Computed values

With hybrid DFT (HSE06), we obtain for HgSc2SeTe3 (space group P1, No. 1) (remark: without LO-TO splitting) a top zone-centre optical mode of 277 cm-1.